According to PBEsol, the (010) face of In$_3$Al$_2$PSb$_4$ (space group Cm) (d$_{slab}$ = 8.8 Å) has a calculated bandgap energy of 0.79 eV.
At the r²SCAN+rVV10 level, RbLaSiS$_4$ (space group Pnma) shows a b-axis hole effective mass of 0.32 m_e and a c-axis hole effective mass of 20 m_e.
According to r2SCAN, TaPt$_3$ (space group Pmmn) has an a-axis resistivity at 300 K of 25 micro-ohm cm, a ρ$_b$(300 K) of 28 micro-ohm cm and a ρ$_c$(300 K) of 67 micro-ohm cm.
At the r²SCAN+rVV10 level, the (11-23) face of Tl$_3$AsSe$_3$ (thallium arsenic selenide) (space group R3m) shows a specific surface energy of 0.30 J/m2.
According to HSE12, SnPtS$_4$ (space group Imma) has a calculated minimum vertical band gap of 2.279 eV.
According to r²SCAN with HSE06 band edges, B on Sn's site in Ba3Sn2 (space group P43212) (in the growth that favours it most) has a defect formation energy at the valence band maximum (q = +3) of 3.43 eV, a defect formation energy at the valence band maximum (q = +1) of 3.10 eV, a defect formation energy at the valence band maximum (q = 0) of 3.44 eV and a defect formation energy at the valence band maximum (q = -1) of 4.02 eV.
At the r²SCAN+U level, Fe2ScSnO6 (space group P1) shows a m$_h$* (13° from b) of 11 m_e and a hole effective mass along a direction 11° from [10−1] of 21 m_e.
At the r²SCAN with HSE06 band edges level, Se on Br's site in TbBi2O4Br (space group P4/mmm) (in the growth that favours it most) shows a defect formation energy at the valence band maximum (q = 0) of 0.49 eV and a defect formation energy at the valence band maximum (q = -1) of 1.58 eV.
At the SevenNet-0 (machine-learned potential) level, Sr$_2$ZnCuO$_4$ (space group Amm2) shows a formation energy per atom of -1.87 eV/atom.
At the HSE06 + spin-orbit coupling level, p-type carriers in CaP$_2$ (space group P2$_1$/c) shows a thermopower at 300 K for a doping level of 1e+18 cm⁻³ of 468 uV/K, a thermopower at 300 K for a doping level of 1e+19 cm⁻³ of 272 uV/K, a thermopower at 300 K for a doping level of 1e+20 cm⁻³ of 104 uV/K and a thermopower at 300 K for a doping level of 1e+21 cm⁻³ of 32 uV/K.
At the r2SCAN level, IrRu$_3$ (space group Pmmm) shows a resistivity ρ at 300 K of 8.3 micro-ohm cm.
According to r²SCAN+rVV10, MgOCl (space group C2/m) (remark: doubtful) has a conduction-band effective mass of 0.77 m_e.
According to HSE06, Ni$_3$Co$_2$ (space group Cmmm) (with the lattice vectors of Rh$_3$Co$_2$) (remark: doubtful: the cell isn't fully relaxed) has a calculated bandgap energy of 0.00 eV.
At the r²SCAN+rVV10 level, Cu$_2$TeCl$_2$ (space group P-1) shows an energy above the ground-state hull of 21 meV atom⁻¹, a cohesive energy (E$_{coh}$) of 3.19 eV/atom, a crystallographic density D$_x$ of 5.09 g/cc and a SOC-corrected formation energy of -0.511 eV/atom.
At the HSE06 level, CsInBr$_3$ (space group Fm-3m) shows a calculated bandgap energy of 0.94 eV.
At the HISS level, a neutral strontium vacancy in Sr$_2$FeAs$_2$O$_6$ (space group C2/m) (supercell of 33 atoms) (remark: doubtful: the result may owe much to the strain of another method's geometry) shows a calculated largest energy gap near the Fermi level of 1.597 eV and a calculated HOMO-LUMO gap of 1.597 eV.